{"formula": "CaTiPt₂Ga₂", "sg": "No. 164", "xc": "r²SCAN", "energy above the convex hull [meV/atom]": 17, "E_coh [eV per atom]": 4.90, "total DOS at the Fermi energy [per eV per atom]": 0.53, "bare linear specific-heat coefficient γb [mJ/(mol K²)]": 7.56, "mass density [g/cm^3]": 9.24, "energy of formation including the spin-orbit interaction [eV per atom]": -0.923}
{"formula": "Ag₂HgSnTe₂S₂", "sg": "No. 5", "xc": "r2SCAN+rVV10", "heat capacity Cv at 50 K [J/(mol K)]": 97.6, "heat capacity Cv at 100 K [J/(mol K)]": 147.2, "heat capacity Cv at 200 K [J/(mol K)]": 181.6, "heat capacity Cv at 298 K [J/(mol K)]": 190.4, "heat capacity Cv at 600 K [J/(mol K)]": 197.6, "heat capacity Cv at 1000 K [J/(mol K)]": 198.4}
{"formula": "SrAu₂As₄", "sg": "No. 70", "xc": "r2SCAN+rVV10", "energy above the convex hull [meV/atom]": 44, "E_coh [eV per atom]": 3.53, "total DOS at the Fermi energy [per eV per atom]": 0.02, "bare linear specific-heat coefficient γb [mJ/(mol K²)]": 0.42, "mass density [g/cm^3]": 7.64, "energy of formation including the spin-orbit interaction [eV per atom]": -0.410}
{"formula": "Sr₂ZnO₃", "sg": "No. 62", "xc": "r²SCAN", "heat capacity Cv at 50 K [J/(mol K)]": 24.6, "heat capacity Cv at 100 K [J/(mol K)]": 65.4, "heat capacity Cv at 200 K [J/(mol K)]": 111.0, "heat capacity Cv at 298 K [J/(mol K)]": 129.0, "heat capacity Cv at 600 K [J/(mol K)]": 144.0, "heat capacity Cv at 1000 K [J/(mol K)]": 147.6}